First-principles data

1. C2H3N (space group Cmc21): r2SCAN+rVV10 elastic constant (C44) 12.9 GPa, elastic constant (C55) 8.3 GPa, elastic constant (C66) 4.8 GPa
2. dolerophanite (Cu2O5S): r2SCAN formation energy -1.09 eV per atom; vs measured: formation enthalpy = -223.8 kcal/mol (single crystal, 298 K)
3. B2O4Pd (space group #122), N substitutional on O (N_{O}), 16e Wyckoff site, (x, y, z) = (0.07, 0.66, 0.25): r2SCAN with HSE06 band edges unpaired electrons (charge +1) 0.00, unpaired electrons (charge 0) 1, unpaired electrons (charge -1) 0.00
4. Sc2FeGe2 (space group C2/m), (001) surface, ending in Sc over Ge: r2SCAN moment within spheres of topmost atoms (Fe) 2.44 μB
5. K3Tl2AgBr6 (space group C2/m): r2SCAN+rVV10 mean Bader charge (K) 0.83 e, mean Bader charge (Tl) 0.66 e, mean Bader charge (Ag) 0.55 e, mean Bader charge (Br) -0.73 e
6. NTi2 (space group #164): r2SCAN interband ε2 (0.5 eV) 24, interband ε2 (0.75 eV) 27, interband ε2 (1 eV) 29, interband ε2 (1.25 eV) 21, interband ε2 (1.5 eV) 22, interband ε2 (2 eV) 20
7. ordered Sr0.5Ca0.5P (space group #189), T = 300 K: r2SCAN+rVV10 lattice thermal conductivity (a) 5.5 W/(m K), lattice thermal conductivity (b) 5.5 W/(m K), lattice thermal conductivity (c) 6.0 W/(m K)
8. NiGeTe (space group Pmn21): r2SCAN plasma frequency 3.71 eV, rms Fermi velocity 5.02 ×10⁵ m/s, resistivity times mean free path 19.5 ×10⁻¹⁶ Ω m², lowest plasma frequency 3.01 eV, highest plasma frequency 4.38 eV, resistivity times mean free path along best axis 15.5 ×10⁻¹⁶ Ω m²
9. ordered InSb0.5P0.5 (space group #122): HSE06 + SOC undoped Seebeck coefficient with scattering by density of states (600 K) -575 μV/K, undoped Seebeck coefficient with scattering by density of states (900 K) -374 μV/K
10. Ir3La2MnSi4 (space group #115): r2SCAN mean Bader charge (La) 1.59 e, mean Bader charge (Mn) 0.50 e, mean Bader charge (Ir) -1.86 e, mean Bader charge (Si) 0.48 e
11. BBa2IO3 (space group #164): r2SCAN electrons per atom (filled shells, I 5p) 5.7, band centre from the valence band top (filled shells, I 5p) -1.51 eV
12. BaF6NiSr (space group #163): HSE06 sizes of the largest moments within atomic spheres (Ni) 1.77 μB
13. CaGeO3 perovskite (space group #62), missing Ca atom (v_{Ca}): r2SCAN with HSE06 band edges transition level above valence band (+2/-1) 0.94 eV, transition level below conduction band (+2/-1) 2.94 eV, transition level above valence band (-1/-2) 1.32 eV, transition level below conduction band (-1/-2) 2.56 eV
14. Al2Se2SrTe2 (space group #30): PBEsol hole mass (harmonic mean over directions) 0.381 m_e, shear modulus (Hill average) 17.70 GPa, Young's modulus (Hill average) 44.20 GPa, highest zone-centre vibration of the computed cell 400.2 cm⁻¹, energy of mixing from SrAl2Te4 and SrAl2Se4 in the P4/nbm structure 19.06 meV/atom, Poisson's ratio (Hill average) 0.249
15. Br2Cl2CsY (space group #160): HSE06@PBE calculated smallest direct gap 5.632 eV
16. Br6KRb2Y (space group #14): r2SCAN+rVV10 energy above hull 9 meV/atom, cohesive energy 3.67 eV/atom, density 3.54 g/cm³
17. LaRhSi (space group #198): anisotropic Eliashberg theory in r2SCAN superconducting temperature by anisotropic Eliashberg theory in r2SCAN 0.0 K; vs measured: superconducting temperature = 4.35 K (cubic)
18. scheelite-type GeO4Zr: HSE06+BSE binding energy of the lowest direct exciton 0.479 eV, energy of the lowest bright exciton 5.454 eV, refractive index at 589 nm with excitons 2.160
19. Ge4Ir3Ni4Ru (space group #156): PET-OMat-S (machine-learned potential) elastic constant C44 14.15 GPa, Poisson's ratio (Hill average) 0.441, longitudinal speed of sound in a polycrystal 3.925 km/s, transverse speed of sound in a polycrystal 1.273 km/s, elastic Debye temperature 180.6 K
20. O6Sr3Te (space group #14): r2SCAN rms displacement at 298 K (O, a) 0.100 Å, rms displacement at 298 K (O, b) 0.099 Å, rms displacement at 298 K (O, c) 0.103 Å
21. Hf4SiC2As (space group P-6m2): r2SCAN phonon-limited resistivity at 300 K 33.2 μΩ cm
22. KPSn (space group #160): r2SCAN+rVV10 electron mass (in the ab plane) 0.29 m_e, electron mass (along c) 0.62 m_e
23. CrO4Sn (space group #12), T = 600 K: r2SCAN+U frequency below which heat is carried (50%) 112 cm-1, frequency below which heat is carried (90%) 292 cm-1
24. Al2Ca3O6 (space group #148): r2SCAN+rVV10 calculated Kane energy of the transition across the least direct gap 0.01 eV